First-principles data

- rhombohedral MgPdF$_6$ (space group R$\bar{3}$, #148): r2SCAN meta-GGA principal component of the electric field gradient at the magnesium site -0.189 ×10²¹ V/m², (V$_{xx}$ − V$_{yy}$)/V$_{zz}$ at the Mg site 0.00, magnitude of the Mg quadrupole coupling constant 0.911 MHz, maximum magnesium nuclear quadrupole resonance (NQR) frequency 0.273 MHz, principal component of the electric field gradient at the fluorine site 22.3 ×10²¹ V/m², (V$_{xx}$ − V$_{yy}$)/V$_{zz}$ at the F site 0.14
- Mg2InSbN4 (space group Pmn21), Sb vacancy: DD-RSH-CAM (remark: further charges may be stable) E(+2/+3) - E$_{VBM}$ 1.45 eV, E$_{CBM}$ - E(+2/+3) 1.24 eV, E(+1/+2) - E$_{VBM}$ 1.75 eV, E$_{CBM}$ - E(+1/+2) 0.95 eV, E(0/+1) - E$_{VBM}$ 2.67 eV, donor ionization energy (0/+1) 0.03 eV
- trigonal RaSr$_2$As$_2$ (space group P$\bar{3}$m1, #164): r²SCAN+rVV10 electron effective mass 0.69 m0
- Ca2RhPt2 (space group Immm): r2SCAN meta-GGA (ρλ)_max (worst transport axis) 98.3 ×10⁻¹⁶ Ω m²
- tetragonal BaPd$_2$In$_2$ (space group I4/mmm, #139): r2SCAN meta-GGA barium 5d density of states at the Fermi energy per eV per barium atom 0.34, palladium 4d density of states at the Fermi energy per eV per palladium atom 0.20, indium 5s density of states at the Fermi energy per eV per indium atom 0.090, indium 5p density of states at the Fermi energy per eV per indium atom 0.45
- tetragonal AgCu$_2$SbTe$_4$ (space group I$\bar{4}$2m, #121): GGA-PBEsol formation energy per atom 0.00 eV per atom
- rhombohedral Zn$_3$ScGaO$_6$ (space group R3m, #160): r2SCAN meta-GGA ordinary refractive index 2.019, n$_c$ 1.998
- alpha-beryllium oxide, complex formed by a substitutional lithium impurity at the beryllium site and a missing oxygen atom: HSE06 hybrid DFT (remark: some electrons of Li_Be–v_O(-4) may be the host's own; Li_Be–v_O(-4) has rearranged away from the named sites; Li_Be–v_O(-4) may not be converged; shallow levels aren't counted) lowest stable q -4 e